- ZnCaRbCl₅ [C2/c, no. 15]: r2SCAN+rVV10 shifted to the HSE06 gap energy at which direct absorption first reaches 1 per micrometre 6.29 eV, calculated absorption onset energy minus bandgap 0.06 eV, energy at which direct absorption first reaches 10 per micrometre 6.88 eV, optical absorption coefficient for vertical transitions at a wavelength of 589 nm 0.00 per μm, maximum theoretical PV efficiency for a 0.5-micrometer-thick absorber (direct absorption only) 0.0 %
- CeSrRb₂Te₄ [P2/m, no. 10]: r2SCAN+rVV10 shifted to the HSE06 gap calculated absorption onset energy minus bandgap 0.44 eV, energy at which direct absorption first reaches 10 per micrometre 1.93 eV, optical absorption coefficient for vertical transitions at a wavelength of 589 nm 25 per μm, maximum theoretical PV efficiency for a 0.5-micrometer-thick absorber (direct absorption only) 20.7 %
- CdAt₂ [R3̄m, no. 166], sheet, 1-layer-thick film: r2SCAN+D3(BJ) cleavage energy E_cl 0.21 J m-2
- FeLa₂Ge₂ [C2/m, no. 12]: DFT-r2SCAN maximum local spin magnetic moment μ_spin within a sphere 2.87 Bohr magnetons
- CoHF₃ [P2₁/c, no. 14]: r2SCAN+U+rVV10 effective density of states at the valence band edge at room temperature 1.9e+21 cm^-3, energy separation to the next valence band of the same spin 0.00 eV
- PdC [Fm-3m]: DFT-r2SCAN formation energy 1.46 eV/atom
- Sb3S4 [R-3m]: rVV10 softest optical mode frequency at q = 0 (negative if unstable) 35.13 1/cm
- Ni2AsS2 [P63/mmc]: r2SCAN+rVV10 color coordinate L* 76, CIELAB a* (+ red, − green) 3, CIE b* -8, colour coordinate C* (CIELAB) 9
- CsCl-type rubidium bromide [Pm3̄m, no. 221]: DFT-PBEsol weighted surface energy γ̄ (Wulff shape) 0.17 J m-2, equilibrium crystal shape (ECS) flatness 1, equilibrium crystal shape (ECS) elongation 1, particle sphericity from the Wulff construction 0.96, nanoparticle formation energy (size 5 nm) -1.671 eV/atom
- C8H40N4O16P4 [P21/c], (011) surface, ending in H (out of 4 H) over CH2 (out of CH3O2), H (out of HN), half a plane of H, H, C, N (out of HN), HO2 (out of CH3O2), 2 H, H, 3 H (out of 4 H) and CO: r2SCAN+rVV10 shift of the outer H atoms toward the vacuum, relative to the slab midplane 0.04 Å
- (110) Ni₂Ti₃ surface [P4/mmm, no. 123], 6.3 Å thin film: DFT-HSE06 work function φ 3.89 eV
- HfOS [P213]: Meep, on r2SCAN with the gap of HSE06 WGP ER (λ = 193 nm) 31.9 dB, 193 nm transmittance as a wire-grid polarizer 23 %
- GeRuSe [Pmn21], electrons: HSE06 + spin-orbit coupling peak relaxation-time-normalized power factor at room temperature with S at least 100 μV K⁻¹ in absolute value 8.0 ×10¹⁰ W/(m K² s)
- Sr2ZrTiO6 [Pm]: DFT-PBEsol atomic volume 17.2 Å³ per atom
- Rh₅Ru₂V [Fmm2, no. 42]: DFT-r2SCAN average Bader volume of V 9.1 Å³, average Bader volume of Ru 13.8 Å³, average Bader volume of Rh 14.3 Å³
- CrGeMoO₆ [P4₂nm, no. 102]: r2SCAN+U electric field gradient (EFG) V_zz at chromium nuclei -1.81 ×10²¹ V/m², Cr quadrupolar asymmetry parameter η_Q 0.61, magnitude of C_Q(Cr) 6.56 MHz, highest ν_NQR(Cr) 3.48 MHz, electric field gradient (EFG) V_zz at germanium nuclei 2.45 ×10²¹ V/m², Ge quadrupolar asymmetry parameter η_Q 0.32
- LiGeBO₄ [I4̄, no. 82]: DFT-r2SCAN elastic modulus c11 176 GPa, elastic modulus c12 36.8 GPa, elastic modulus c13 76.1 GPa, elastic modulus c33 154 GPa, elastic modulus c44 79.5 GPa, elastic modulus c66 66.2 GPa
- SrVO₅SeF [Pbca, no. 61], sulfur dopant on a fluorine site, in the growth environment that most promotes this defect: r2SCAN with HSE06 band edges (remark: further charges may be stable) formation energy (charge +2, Fermi level at VBM) 1.62 eV, formation energy (charge +1, Fermi level at VBM) 3.43 eV, formation energy (charge 0, Fermi level at VBM) 5.97 eV, formation energy (charge -1, Fermi level at VBM) 8.25 eV
- BiCu3O2(SeO3)2Cl [Pmmn]: r2SCAN+rVV10 unsigned on-site spin magnetic moment (Cu, w/ SOC) 0.67 Bohr magnetons, net spin moment with SOC 2.99 μB per formula unit
- Co₃Fe₃Si₂ [R3m, no. 160]: DFT-r2SCAN mean linear expansion coefficient α at 1000 K 9.9 10⁻⁶/K, mean linear expansion coefficient α at 1300 K 10.1 10⁻⁶/K
- AlLaOSe₂ [C2/m, no. 12]: DFT-PBEsol atomic volume 18.6 Å³ per atom
- iron disilicide [Cmce, no. 64]: DFT-r2SCAN NN Fe–Si separation 2.31 Å
- NiAl2Se4 [R-3m]: r2SCAN+rVV10 G 22.1 GPa, Young's modulus 55.7 GPa, Poisson's ratio (μ) 0.26, theoretical density 4.52 g cm⁻³, bulk modulus B 35.4 GPa, universal anisotropy index A^U 2.2
- Y₂CaO₄ [Cmcm, no. 63], native oxygen interstitial: r2SCAN with HSE06 band edges ZPL position for hole capture by a center of charge -2 2.56 eV, Franck–Condon shift for hole capture at charge -2 1.31 eV, average phonon energy for hole capture in charge state -2 38 meV, Huang–Rhys factor (lower bound) for hole capture in the -2 charge state 34.8, classical NMP hole-capture barrier (initial charge state -2) 0.30 eV, luminescence band maximum for radiative capture of a hole by the defect with charge -2 1.25 eV